r2SCAN+rVV10 gives cubic BaCl8Fr6 (Fm-3m) a Ba 5p orbital occupancy per atom of 6.0, an occupied Ba 5p band center relative to the valence band maximum of -10.07 eV, a Cl 3p orbital occupancy per atom of 5.8 and an occupied Cl 3p band center relative to the valence band maximum of -0.45 eV.
DFT-r2SCAN predicts that orthorhombic InScZr2 (Cmcm) has an In 5p orbital occupancy per atom of 2.6 and a centre of gravity of the occupied In 5p states with respect to the Fermi energy of -2.16 eV.
DFT-r2SCAN predicts that rhombohedral Al2As2EuO7 (R32) has a Eu 5d orbital occupancy per atom of 0.7, an occupied Eu 5d band center relative to the valence band maximum of -6.70 eV, a Eu 4f orbital occupancy per atom of 7.0, an occupied Eu 4f band center relative to the valence band maximum of -0.04 eV, an Al 3p orbital occupancy per atom of 0.7 and an occupied Al 3p band center relative to the valence band maximum of -7.32 eV.
r2SCAN+rVV10 gives tetragonal CaRbSb (P4/nmm) a Rb 4p orbital occupancy per atom of 6.0, an occupied Rb 4p band center relative to the valence band maximum of -11.55 eV, a Sb 5s orbital occupancy per atom of 1.8, an occupied Sb 5s band center relative to the valence band maximum of -7.43 eV, a Sb 5p orbital occupancy per atom of 4.9 and an occupied Sb 5p band center relative to the valence band maximum of -0.51 eV.
DFT-r2SCAN predicts that Y2Zn5Ge (Cmcm) has an Y 4d orbital occupancy per atom of 2.6, a centre of gravity of the occupied Y 4d states with respect to the Fermi energy of -2.24 eV, a Zn 3d orbital occupancy per atom of 9.9, a centre of gravity of the occupied Zn 3d states with respect to the Fermi energy of -7.50 eV, a Ge 4s orbital occupancy per atom of 1.5 and a centre of gravity of the occupied Ge 4s states with respect to the Fermi energy of -8.83 eV.
r2SCAN+rVV10 gives tetragonal K3P7 (P4_1) a K 3p orbital occupancy per atom of 6.0, an occupied K 3p band center relative to the valence band maximum of -13.81 eV, a P 3p orbital occupancy per atom of 3.6 and an occupied P 3p band center relative to the valence band maximum of -2.82 eV.
DFT-r2SCAN predicts that full-Heusler LuPd2Sn has a Lu 5d orbital occupancy per atom of 2.1, a centre of gravity of the occupied Lu 5d states with respect to the Fermi energy of -3.16 eV, a Lu 4f orbital occupancy per atom of 14, a centre of gravity of the occupied Lu 4f states with respect to the Fermi energy of -5.02 eV, a Pd 4d orbital occupancy per atom of 9.3 and a centre of gravity of the occupied Pd 4d states with respect to the Fermi energy of -3.40 eV.
r2SCAN+rVV10 predicts that KSb4F13 (I4/m) has a F 2p orbital occupancy per atom of 5.6 and an occupied F 2p band center relative to the valence band maximum of -2.86 eV.
DFT-r2SCAN gives orthorhombic CrGe (Amm2) a Cr 3d orbital occupancy per atom of 5.1, a centre of gravity of the occupied Cr 3d states with respect to the Fermi energy of -2.22 eV, a Ge 4s orbital occupancy per atom of 1.4, a centre of gravity of the occupied Ge 4s states with respect to the Fermi energy of -8.86 eV, a Ge 4p orbital occupancy per atom of 2.8 and a centre of gravity of the occupied Ge 4p states with respect to the Fermi energy of -3.18 eV.
DFT-r2SCAN gives hexagonal As2Hf6Pt (P-62m) a Hf 5d orbital occupancy per atom of 3.1, a centre of gravity of the occupied Hf 5d states with respect to the Fermi energy of -2.23 eV, a Pt 5d orbital occupancy per atom of 8.7, a centre of gravity of the occupied Pt 5d states with respect to the Fermi energy of -4.81 eV, an As 4s orbital occupancy per atom of 1.5 and a centre of gravity of the occupied As 4s states with respect to the Fermi energy of -12.07 eV.
r2SCAN+rVV10 predicts that triclinic C12H18ClIrO (P-1) has an Ir 5d orbital occupancy per atom of 7.4, an occupied Ir 5d band center relative to the valence band maximum of -2.76 eV, a H 1s orbital occupancy per atom of 0.7, an occupied H 1s band center relative to the valence band maximum of -5.19 eV, a C 2p orbital occupancy per atom of 2.9 and an occupied C 2p band center relative to the valence band maximum of -5.18 eV.
DFT-r2SCAN predicts that orthorhombic Ir5PtTi2 (Pbam) has a Ti 3d orbital occupancy per atom of 2.8, a centre of gravity of the occupied Ti 3d states with respect to the Fermi energy of -2.69 eV, an Ir 5d orbital occupancy per atom of 7.9, a centre of gravity of the occupied Ir 5d states with respect to the Fermi energy of -3.31 eV, a Pt 5d orbital occupancy per atom of 8.8 and a centre of gravity of the occupied Pt 5d states with respect to the Fermi energy of -4.15 eV.
DFT-r2SCAN gives monoclinic AlFe (P2_1/m) a Fe 3d orbital occupancy per atom of 6.9, a centre of gravity of the occupied Fe 3d states with respect to the Fermi energy of -2.52 eV, an Al 3p orbital occupancy per atom of 2.4 and a centre of gravity of the occupied Al 3p states with respect to the Fermi energy of -4.15 eV.
DFT-r2SCAN predicts that tetragonal Cu2YZn2 (I4/mmm) has an Y 4d orbital occupancy per atom of 2.4, a centre of gravity of the occupied Y 4d states with respect to the Fermi energy of -2.24 eV, a Cu 3d orbital occupancy per atom of 9.8, a centre of gravity of the occupied Cu 3d states with respect to the Fermi energy of -3.30 eV, a Zn 3d orbital occupancy per atom of 10 and a centre of gravity of the occupied Zn 3d states with respect to the Fermi energy of -7.42 eV.
DFT-r2SCAN gives monoclinic AgBF5 (C2/c) an Ag 4d orbital occupancy per atom of 9.3, an occupied Ag 4d band center relative to the valence band maximum of -1.97 eV, a B 2p orbital occupancy per atom of 0.8, an occupied B 2p band center relative to the valence band maximum of -5.76 eV, a F 2p orbital occupancy per atom of 5.6 and an occupied F 2p band center relative to the valence band maximum of -3.39 eV.
DFT-r2SCAN gives tetragonal Au3Ba2BiIn4 (P-4m2) an In 5p orbital occupancy per atom of 2.4, a centre of gravity of the occupied In 5p states with respect to the Fermi energy of -2.71 eV, a Bi 6s orbital occupancy per atom of 1.7, a centre of gravity of the occupied Bi 6s states with respect to the Fermi energy of -11.15 eV, a Bi 6p orbital occupancy per atom of 3.5 and a centre of gravity of the occupied Bi 6p states with respect to the Fermi energy of -3.28 eV.